Computed values

[PBE+U] YMn4Pd3O12 in Im-3, cubic (remark: another spin order may be lower): magnetic moment = 13.0 μB per formula unit
[r²SCAN+rVV10] RbErTe2 in R-3m, rhombohedral (remark: 4f moments left out): magnetic moment = 0.00 μB per formula unit
[HSE06] LuCd2NbO6 in P21/c, monoclinic: total magnetic moment per formula unit = 0.00 μB
[HSE06] 1T-CrS2: magnetic moment per formula unit = 2.14 μB
[r2SCAN] La8Ni8I3 in P-6m2, hexagonal: total spin moment per formula unit = 0.65 μB
[r2SCAN] Nb2FeB2 in P4/mbm, tetragonal: magnetic moment per formula unit = 0.00 μB
[r2SCAN] Cs2KB6O10Br in Cm, monoclinic: total magnetic moment per formula unit = 0.00 μB
[r2SCAN] Fe2B3 in Cmcm, orthorhombic: net magnetic moment = 0.00 μB per formula unit
[r²SCAN+rVV10] Sr2Au3Sn in Pmm2, orthorhombic: total magnetic moment = 0.00 μB/formula unit
[PBE] FeCoB2 in I-4m2, tetragonal: magnetic moment = 1.69 μB per formula unit
[rVV10] Co2Rh4Ni5 in P-1, triclinic (remark: another spin order may be lower): total spin moment = 7.31 μB/formula unit
[r2SCAN] Ti4Fe2Pd3Sn4 in P42/nmc, tetragonal (remark: the magnetic order is undecided): total spin moment = 0.00 μB per formula unit
[PBE] CaRhSn2 in Cmcm, orthorhombic: total spin moment = 0.00 μB per formula unit
[r2SCAN] wurtzite LiCl: net magnetic moment = 0.00 μB per formula unit
[r2SCAN] Hg3BeTe4 in I-42m, tetragonal: total magnetic moment = 0.00 μB/formula unit
[r²SCAN+rVV10] RbAuTe2 in P4/mbm: total spin moment = 0.00 μB per formula unit
[r²SCAN+U] LiMn4O8 in Cm, monoclinic: net moment = 0.00 μB per formula unit
[revPBE] normal spinel NiAl2O4 (remark: other calculations of this phase find no net moment): net moment per formula unit = 2.00 μB
[r2SCAN] URuGa5 in P4/mmm: net magnetic moment = 0.00 μB/formula unit
[HSE06] Ga8BiAs7 in F-43m: magnetic moment per formula unit = 0.00 μB
[r2SCAN] Na2MnV3O8 in R3c, rhombohedral (remark: another spin order may be lower): total spin moment = 8.01 μB/formula unit
[HSE06] Mg2OsRuO8 in P2, monoclinic (remark: another spin order may be lower): magnetic moment per formula unit = 2.00 μB
[r²SCAN+U] CrThAsO6 in P-31c, trigonal: net moment per formula unit = 0.00 μB
[r2SCAN] Hf4Mn3Ni in P2/m, monoclinic: magnetic moment = 0.00 μB/formula unit
[r2SCAN] CdHf6N4 in Cmcm, orthorhombic: magnetic moment = 0.00 μB per formula unit
[r2SCAN] NdZnAsO in P4/nmm (remark: 4f moments left out): net magnetic moment per formula unit = 0.00 μB
[HSE06] Na2CdGeS4 in I-4, tetragonal: total spin moment per formula unit = 0.00 μB
[r2SCAN] Li2CuHfO4 in I-4m2, tetragonal: net magnetic moment = 0.00 μB/formula unit
[r2SCAN] Nb3C2N in P-3m1, trigonal: magnetic moment = 0.00 μB per formula unit
[r²SCAN+rVV10] TlCa2SbTe4 in P21/m: magnetic moment per formula unit = 0.00 μB
[HSE06] BaCoSe2O8 in C2/m, monoclinic (remark: another spin order may be lower): magnetic moment = 3.0 μB/formula unit
[r2SCAN] TiWC2 in Pnma: total spin moment = 0.00 μB per formula unit